Calculations on CsBiUO₆ (Imma, no. 74) with r2SCAN yield an average electron effective mass of 1.70 m_e. With r2SCAN, we obtain for CoCrS₃ (P2₁/m, no. 11) an average on-site force constant of Co of 232 N/m, an average on-site force constant of Cr of 177 N/m and an average on-site force constant of S of 161 N/m. Calculations on TiCuAg (P4/nmm) with r2SCAN yield an ε_2^inter(0.5 eV) of 63, an ε_2^inter(0.75 eV) of 77, an ε_2^inter(1 eV) of 44, an ε_2^inter(1.25 eV) of 36, an ε_2^inter(1.5 eV) of 35 and an ε_2^inter(2 eV) of 26. Calculations on MgNi₂Ge (P6₃/mmc, no. 194) with r2SCAN (remark: metallic, and in good metals electrons carry most of the heat) yield a bulk/shear modulus ratio of 1.64, a longitudinal speed of sound of 5.44 km/s, a shear sound velocity of 3.16 km/s, a mean acoustic wave velocity of 3.50 km/s, a characteristic Debye temperature Θ of 436 K and a minimal lattice thermal conductivity (k_min) of 1.1 W/m-K. With rVV10, we obtain for zirconium trisulfide (P2₁/m, no. 11) (+1.5% uniaxial strain along [010]) a frequency of the lowest Γ-point optical mode (negative values denote imaginary frequencies) of 75.43 cm-1. Calculations on CoNpF₆ (C2/m, no. 12) with r2SCAN+U yield a nearest-neighbour bond length d(Co–F) of 2.03 Å and a nearest-neighbour bond length d(Np–F) of 2.17 Å. With r2SCAN+rVV10, we obtain for HfTiTe₆ (Pm, no. 6) a frequency of the lowest Γ-point optical mode (negative values denote imaginary frequencies) of 36.01 cm-1. Calculations on In3AlP3Sb (Pmm2) (+1% biaxial strain in the (100) plane) with HSE06 yield a mean atomic volume of 27 Å³/atom. Calculations on MgSbAsO6 (P-31c) with r2SCAN yield a mean atomic volume of 11 Å³/atom. Calculations on Ca₂Ti₂O₅Se₂ (C2/m, no. 12) with r2SCAN yield a computed smallest direct band-gap energy E_g,dir of 0.70 eV. Calculations on Pᵢ in KZn₄P₃ (R-3m, no. 166) with HSE06 (remark: further charges may be stable) yield an acceptor ionization energy (-/0) of 0.01 eV and an E_c − ε(-/0) of 1.19 eV. Calculations on In₂B₂As₃Sb (Fmm2, no. 42) with PBEsol yield an average DOS within approximately ±0.2 eV of the Fermi level of 0.100 states/eV per atom.